Simulation summary

Ag3AuS2 (space group R32) was studied in PET-OMat-S (machine-learned potential), where its elastic stiffness c44 equals 3.05 GPa and its Poisson's ratio (Voigt–Reuss–Hill average) equals 0.416. Be4CdTe5 (space group I-4m2) was studied in GFN1-xTB (tight binding), where its elastic stiffness c44 equals 45.09 GPa, its Poisson's ratio (Voigt–Reuss–Hill average) equals 0.272, its longitudinal sound velocity vl (polycrystalline) equals 4.849 km s⁻¹, its vt (polycrystal) equals 2.716 km s⁻¹ and its ΘD (elastic) equals 313.5 K. Mn5Ga2Al (space group I4/mmm) was studied in MACE-MPA-0 (machine-learned potential) (remark: not the ground state), where its elastic stiffness c44 equals 107.6 GPa, its Poisson's ratio (Voigt–Reuss–Hill average) equals 0.296, its longitudinal sound velocity vl (polycrystalline) equals 5.400 km s⁻¹, its vt (polycrystal) equals 2.906 km s⁻¹ and its ΘD (elastic) equals 409.0 K. Within PET-OMAD-S (machine-learned potential), CsScSSe (space group R3m) is found to have an elastic stiffness c44 of 25.12 GPa, a Poisson's ratio (Voigt–Reuss–Hill average) of 0.255, a longitudinal sound velocity vl (polycrystalline) of 4.211 km s⁻¹, a vt (polycrystal) of 2.414 km s⁻¹ and a ΘD (elastic) of 268.1 K.